Calculated properties

HSE06+D3 predicts that C2BiSbO6 [R3m] has a unit cell volume (hexagonal axes, 30 atoms) of 404.1 Å³ and a volume per atom of 13.47 Å³.
GGA-PBEsol predicts that Hf3Co [Cmcm] has a unit cell volume of 295.7 Å³ and a number of atoms in the cell of 16.
WC gives Hg₂MgS₃ [Cm, #8] a unit cell volume (Z = 2) of 296.3 Å³.
vdW-DF-cx predicts that 2H-WSSe has a unit cell volume (6 atoms) of 114.9 Å³.
PET-OMat-S (machine-learned potential) predicts that ordered inverse spinel TiMg₂O₄ has a unit cell volume of 309.6 Å³ and a number of formula units Z of 4.
r²SCAN predicts that Dy₅Na₃Cl₁₈ [P3, #143] has a unit cell volume (26 atoms) of 592.0 Å³.
GGA-PBEsol predicts that Bi₂BaO₆ [Fddd, #70] has a unit cell volume (72 atoms) of 1241 Å³ and a volume per atom of 17.24 Å³.
HSE predicts that RhLaAs [I4₁md, #109] has a unit cell volume (Z = 4) of 261.1 Å³.
MACE-MPA-0 (machine-learned potential) predicts that Zn₅CuO₆ [P3m1, #156] has a unit cell volume of 147.8 Å³ and a number of formula units Z of 1.
GGA-PBE predicts that CoTaB₃ [Cmcm, #63] has a unit cell volume of 174.6 Å³ and a number of atoms in the cell of 20.
r²SCAN predicts that SnAlS₂ [I4/mcm, #140] has a unit cell volume of 381.8 Å³ and a number of atoms in the cell of 16.
MACE-MPA-0+D3(BJ) (machine-learned potential) gives CsRbSnBr6 [F-43m] a unit cell volume (36 atoms) of 1250 Å³.